{"formula": "CaNi2B", "sg": "P6222", "xc": "r²SCAN", "formation energy relative to the convex hull [meV per atom]": 83, "E_coh per atom [eV/atom]": 4.66, "electronic density of states at the Fermi level N(E_F) [per eV per atom]": 0.49, "bare Sommerfeld coefficient [mJ/(mol K²)]": 4.64, "D_calc [g/cc]": 5.29}
{"formula": "dititanium trioxide (Ti2O3)", "sg": "Ia-3, no. 206", "case": "double counting: following, bands: r2scan, kelvin: 600", "xc": "r2SCAN+DMFT at 600 K", "magnetic-ion share of the DMFT DOS at the gap edge where that share is smaller (0 if gapless or if a wide band sets the gap) [%]": 0.00, "electronic heat capacity coefficient by DMFT [mJ/(mol K²)]": 77.0}
{"formula": "MoSi3C4", "sg": "Amm2, no. 38", "case": "at 6 GPa", "xc": "PBEsol+DMFT", "Sommerfeld coefficient [mJ/(mol K²)]": 6.872}
{"formula": "Mg2GeS4", "sg": "Pnma", "xc": "r2SCAN+rVV10, harmonic", "highest r2SCAN phonon frequency [cm^-1]": 456, "phonon entropy at 298 K calculated with r2SCAN [J/(mol K)]": 179.9, "largest-magnitude imaginary frequency in the r2SCAN phonon spectrum (shown as negative, 0 if none) [cm^-1]": 0, "1D u_rms(Ge) at 0 K (r2SCAN) [Å]": 0.0405, "Ge phonon band center from r2SCAN [cm^-1]": 215, "mean force constant of Ge (r2SCAN) [N/m]": 277}
{"formula": "LaTeF", "sg": "P-6m2, no. 187", "xc": "r²SCAN", "entropy at 298.15 K [J/(mol K)]": 108.75}
{"formula": "Ba2La3Se6", "sg": "C2/m, no. 12", "xc": "r2SCAN+rVV10", "formation energy relative to the convex hull [meV per atom]": 62, "E_coh per atom [eV/atom]": 5.33, "electronic density of states at the Fermi level N(E_F) [per eV per atom]": 0.32, "bare Sommerfeld coefficient [mJ/(mol K²)]": 8.4, "D_calc [g/cc]": 5.17}
{"formula": "Ag2Au3In2", "sg": "C2/m, no. 12", "xc": "r²SCAN", "formation energy relative to the convex hull [meV per atom]": 71, "E_coh per atom [eV/atom]": 3.09, "electronic density of states at the Fermi level N(E_F) [per eV per atom]": 0.29, "bare Sommerfeld coefficient [mJ/(mol K²)]": 4.76, "D_calc [g/cc]": 13.17, "heat of formation with spin-orbit effects included [eV/atom]": -0.117}
{"formula": "CsMnP", "sg": "P4/nmm", "xc": "r2SCAN+rVV10", "C_v(50 K) [J/(mol K)]": 27.0, "C_v(100 K) [J/(mol K)]": 48.9, "C_v(200 K) [J/(mol K)]": 65.7, "C_v(298 K) [J/(mol K)]": 70.5, "C_v(600 K) [J/(mol K)]": 73.8, "C_v(1000 K) [J/(mol K)]": 74.4}